## Ga₂GeSe [I-42d, no. 122], Se vacancy (V(Se)), under the most favorable growth conditions for the defect
r2SCAN with HSE06 band edges results
remark: further charges may be stable
charge-state +2 formation energy (E_F at the VB maximum): 1.18 eV
charge-state +1 formation energy (E_F at the VB maximum): 1.79 eV
charge-state 0 formation energy (E_F at the VB maximum): 2.00 eV
charge-state -1 formation energy (E_F at the VB maximum): 3.12 eV
charge-state -2 formation energy (E_F at the VB maximum): 3.94 eV
charge-state -3 formation energy (E_F at the VB maximum): 5.63 eV

## CuAu-ordered Ga2AsP [P-4m2], Ce on Ga's site, in the growth that favours it most
r2SCAN with HSE06 band edges results
charge-state +2 formation energy (E_F at the VB maximum): 3.35 eV
charge-state +1 formation energy (E_F at the VB maximum): 2.56 eV
charge-state 0 formation energy (E_F at the VB maximum): 2.87 eV
charge-state -1 formation energy (E_F at the VB maximum): 5.23 eV
charge-state -2 formation energy (E_F at the VB maximum): 7.18 eV

## CaY2O4 [Cmcm], Cl on O's site, site 8f at 0 0.27 0.61, in the growth that favours it most
r2SCAN with HSE06 band edges results
remark: further charges may be stable
charge-state +1 formation energy (E_F at the VB maximum): -2.93 eV

## PZT 50/50 [R3m, no. 160], Fe interstitial defect (Feᵢ), under the most favorable growth conditions for the defect
r2SCAN with HSE06 band edges results
remark: further charges may be stable
charge-state +4 formation energy (E_F at the VB maximum): -5.54 eV
charge-state +3 formation energy (E_F at the VB maximum): -4.24 eV
charge-state +2 formation energy (E_F at the VB maximum): -2.19 eV
charge-state +1 formation energy (E_F at the VB maximum): 0.51 eV
charge-state 0 formation energy (E_F at the VB maximum): 3.61 eV

## SrSnTeO₆ [P312, no. 149], Sn-on-Sr antisite defect (Sn(Sr)), under the most favorable growth conditions for the defect
r2SCAN with HSE06 band edges results
remark: further charges may be stable
charge-state +2 formation energy (E_F at the VB maximum): -2.00 eV
charge-state 0 formation energy (E_F at the VB maximum): 2.34 eV

## KInBr₃ [P-3, no. 147], H interstitial defect (Hᵢ), under the most favorable growth conditions for the defect
r2SCAN+rVV10 with HSE06 band edges results
charge-state +1 formation energy (E_F at the VB maximum): -0.01 eV
charge-state 0 formation energy (E_F at the VB maximum): 2.18 eV
charge-state -1 formation energy (E_F at the VB maximum): 4.45 eV

## WMoS₄ [P-3m1, no. 164], Nb atom occupying a Mo lattice site (Nb(Mo)), under the most favorable growth conditions for the defect
r2SCAN+rVV10 with HSE06 band edges results
charge-state 0 formation energy (E_F at the VB maximum): 0.27 eV
charge-state -1 formation energy (E_F at the VB maximum): 0.36 eV

## wurtzite AlN [P63mc], C on Al's site, in the growth that favours it most
r2SCAN with HSE06 band edges results
charge-state +1 formation energy (E_F at the VB maximum): 2.05 eV
charge-state 0 formation energy (E_F at the VB maximum): 5.95 eV
charge-state -1 formation energy (E_F at the VB maximum): 10.08 eV